Calculated properties

Calculations on LaIrSn₂ (Cmcm, no. 63) with r2SCAN yield a formation energy of -0.8 eV/atom.